DFT results

According to DFT (r2SCAN), ordered Hf2CTe0.5S0.5 (space group P-6m2, #187) has a hafnium 5d density of states at the Fermi energy per eV per hafnium atom of 0.28, a carbon 2p density of states at the Fermi energy per eV per carbon atom of 0.030, a tellurium 5s density of states at the Fermi energy per eV per tellurium atom of 0.006, a tellurium 5p density of states at the Fermi energy per eV per tellurium atom of 0.033 and a sulfur 3p density of states at the Fermi energy per eV per sulfur atom of 0.021.

At the DFT (r2SCAN) level, Al5Co2Hf4 (space group P2/m, #10) shows a hafnium 5d density of states at the Fermi energy per eV per hafnium atom of 0.48, a cobalt 3d density of states at the Fermi energy per eV per cobalt atom of 0.33 and an aluminum 3p density of states at the Fermi energy per eV per aluminum atom of 0.22.

At the DFT (r2SCAN) level, Rh5RuSc6 (space group Cmmm, #65) shows a scandium 3d density of states at the Fermi energy per eV per scandium atom of 0.18, a ruthenium 4d density of states at the Fermi energy per eV per ruthenium atom of 0.14 and a rhodium 4d density of states at the Fermi energy per eV per rhodium atom of 0.13.

At the DFT (r2SCAN) level, perovskite AlNSc3 shows a scandium 3d density of states at the Fermi energy per eV per scandium atom of 0.75, an aluminum 3p density of states at the Fermi energy per eV per aluminum atom of 0.010 and a nitrogen 2p density of states at the Fermi energy per eV per nitrogen atom of 0.020.

According to DFT (r2SCAN), O6RuSr2Ti (space group P4/mmm, #123) has a strontium 4d density of states at the Fermi energy per eV per strontium atom of 0.012, a titanium 3d density of states at the Fermi energy per eV per titanium atom of 0.040, a ruthenium 4d density of states at the Fermi energy per eV per ruthenium atom of 0.77 and an oxygen 2p density of states at the Fermi energy per eV per oxygen atom of 0.056.

At the DFT (r2SCAN) level, CoCrIr2 (space group Cmcm, #63) shows a chromium 3d density of states at the Fermi energy per eV per chromium atom of 0.59, a cobalt 3d density of states at the Fermi energy per eV per cobalt atom of 0.63 and an iridium 5d density of states at the Fermi energy per eV per iridium atom of 0.53.

According to DFT (r2SCAN), MgHfIn2 (space group P4/mmm) has a hafnium 5d density of states at the Fermi energy per eV per hafnium atom of 0.77, an indium 5s density of states at the Fermi energy per eV per indium atom of 0.035 and an indium 5p density of states at the Fermi energy per eV per indium atom of 0.15.

At the DFT (r2SCAN) level, CuGdGe (space group P63/mmc, #194) shows a gadolinium 5d density of states at the Fermi energy per eV per gadolinium atom of 0.40, a gadolinium 4f density of states at the Fermi energy per eV per gadolinium atom of 0.017, a copper 3d density of states at the Fermi energy per eV per copper atom of 0.057, a germanium 4s density of states at the Fermi energy per eV per germanium atom of 0.004 and a germanium 4p density of states at the Fermi energy per eV per germanium atom of 0.13.

At the DFT (r2SCAN) level, Ga4Ir4Ni5 (space group I4/m, #87) shows a nickel 3d density of states at the Fermi energy per eV per nickel atom of 0.80, an iridium 5d density of states at the Fermi energy per eV per iridium atom of 0.70, a gallium 4s density of states at the Fermi energy per eV per gallium atom of 0.035 and a gallium 4p density of states at the Fermi energy per eV per gallium atom of 0.13.

At the r2SCAN+rVV10 level, Bi3MnSe6 (space group R3, #146) shows a bismuth 6s density of states at the Fermi energy per eV per bismuth atom of 0.042, a bismuth 6p density of states at the Fermi energy per eV per bismuth atom of 0.053, a manganese 3d density of states at the Fermi energy per eV per manganese atom of 0.50 and a selenium 4p density of states at the Fermi energy per eV per selenium atom of 0.38.

At the DFT (r2SCAN) level, antiperovskite AlCPr3 (space group Pm-3m, #221) shows a praseodymium 5d density of states at the Fermi energy per eV per praseodymium atom of 0.32, an aluminum 3p density of states at the Fermi energy per eV per aluminum atom of 0.48 and a carbon 2p density of states at the Fermi energy per eV per carbon atom of 0.44.

According to DFT (r2SCAN), Ga2Ni8Sb (space group C2/m, #12) has a nickel 3d density of states at the Fermi energy per eV per nickel atom of 0.90, a gallium 4s density of states at the Fermi energy per eV per gallium atom of 0.065, a gallium 4p density of states at the Fermi energy per eV per gallium atom of 0.28, an antimony 5s density of states at the Fermi energy per eV per antimony atom of 0.086 and an antimony 5p density of states at the Fermi energy per eV per antimony atom of 0.29.